WC gives CaLa2Te3 (P-3m1) (+3.6% shear strain between [0001] and [1-100]) a mean density of states in a window of roughly ±0.2 eV centred on EF of 0.503 states/eV per atom.

r²SCAN predicts that Rh2Be2Zn (I4/mmm) has a modulus of rigidity of 88 GPa and an E-modulus of 230 GPa.

r²SCAN+SOC gives CsLiThS3 (Cmcm) a spin splitting of the valence band of 0.00 meV, a spin-splitting coefficient αVB of 0.00 eV Å, a spin-orbit-induced spin splitting in the conduction band of 0.00 meV and a k-linear conduction-band spin-splitting coefficient of 0.00 eV Å.

HSE06 gives C20H10O18Sm2 (P-1) (remark: 4f levels left out) a calculated energy gap of 3.79 eV.

r²SCAN+rVV10 predicts that Cu3InTiTe4 (P21/m) has a distance to the convex hull of 125 meV atom⁻¹, a cohesive energy of 3.63 eV/atom, a volumetric mass density of 6.10 g/cm^3 and a formation energy E_f calculated with spin–orbit coupling (SOC) of -0.292 eV/atom.

PBEsol, at the ground state's structure gives GdLu2Al5O12 (I4_1/acd) an estimated EC − E_5d(Ce³⁺) of 0.67 eV.

G0W0+BSE gives H2HgNCl (Pmma) (+1% uniaxial strain along [010], other dimensions held) a binding energy Eb of the lowest-energy direct exciton of 0.578 eV and an index of refraction n at a wavelength of 589 nm accounting for electron-hole attraction of 1.921.

r²SCAN gives VAsO4 (P21/c) a valence-band effective DOS at 300 K of 5.1e+20 per cm³, a VB1–VB2 splitting in the spin channel of the VBM of 0.00 eV and an energy separation between the spin-up and spin-down valence-band maxima of 2.30 eV.